When LiGeS (space group P-3m1) is calculated with r2SCAN, the E_hull is 57 meV per atom, the atomisation energy per atom is 3.66 eV atom⁻¹, the electronic DOS g(E_F) is 0.004 per eV per atom, the Sommerfeld parameter γ from the bare DOS at E_F is 0.024 mJ/(mol K²) and the mass density is 3.06 g/cm^3.